[r2SCAN + SOC] B-vanadium pentoxide (C2/c, No. 15), holes: thermopower S with 1e+18 carriers/cm³ at 600 K = 738 μV K⁻¹, thermopower S with 1e+19 carriers/cm³ at 600 K = 540 μV K⁻¹, thermopower S with 1e+20 carriers/cm³ at 600 K = 344 μV K⁻¹, thermopower S with 1e+21 carriers/cm³ at 600 K = 166 μV K⁻¹
[r2SCAN + SOC] rock-salt KCl (Fm-3m), holes: thermopower S with 1e+18 carriers/cm³ at 600 K = 819 μV K⁻¹, thermopower S with 1e+19 carriers/cm³ at 600 K = 621 μV K⁻¹, thermopower S with 1e+20 carriers/cm³ at 600 K = 424 μV K⁻¹, thermopower S with 1e+21 carriers/cm³ at 600 K = 238 μV K⁻¹
[HSE06 + SOC] SiAsS (P-1, No. 2), holes: thermopower S with 1e+18 carriers/cm³ at 600 K = 623 μV K⁻¹, thermopower S with 1e+19 carriers/cm³ at 600 K = 425 μV K⁻¹, thermopower S with 1e+20 carriers/cm³ at 600 K = 231 μV K⁻¹, thermopower S with 1e+21 carriers/cm³ at 600 K = 74 μV K⁻¹
[HSE06 + SOC] ScGaO3 (C2/c), electrons: thermopower S with 1e+18 carriers/cm³ at 600 K = -493 μV K⁻¹, thermopower S with 1e+19 carriers/cm³ at 600 K = -298 μV K⁻¹, thermopower S with 1e+20 carriers/cm³ at 600 K = -126 μV K⁻¹, thermopower S with 1e+21 carriers/cm³ at 600 K = -47 μV K⁻¹
[HSE06 + SOC] BaLaAuSeS2 (Cmcm, No. 63), electrons: thermopower S with 1e+18 carriers/cm³ at 600 K = -614 μV K⁻¹, thermopower S with 1e+19 carriers/cm³ at 600 K = -417 μV K⁻¹, thermopower S with 1e+20 carriers/cm³ at 600 K = -225 μV K⁻¹, thermopower S with 1e+21 carriers/cm³ at 600 K = -79 μV K⁻¹
[HSE06 + SOC] Al2GeTe4 (I-4, No. 82), electrons: thermopower S with 1e+18 carriers/cm³ at 600 K = -581 μV K⁻¹, thermopower S with 1e+19 carriers/cm³ at 600 K = -386 μV K⁻¹, thermopower S with 1e+20 carriers/cm³ at 600 K = -200 μV K⁻¹, thermopower S with 1e+21 carriers/cm³ at 600 K = -79 μV K⁻¹
[HSE06 + SOC] YAl3O6 (C2/c, No. 15), electrons: thermopower S with 1e+18 carriers/cm³ at 600 K = -488 μV K⁻¹, thermopower S with 1e+19 carriers/cm³ at 600 K = -293 μV K⁻¹, thermopower S with 1e+20 carriers/cm³ at 600 K = -120 μV K⁻¹
[HSE06 + SOC] Y4Hf3O12 (P-1, No. 2), electrons: thermopower S with 1e+18 carriers/cm³ at 600 K = -656 μV K⁻¹, thermopower S with 1e+19 carriers/cm³ at 600 K = -458 μV K⁻¹, thermopower S with 1e+20 carriers/cm³ at 600 K = -268 μV K⁻¹, thermopower S with 1e+21 carriers/cm³ at 600 K = -104 μV K⁻¹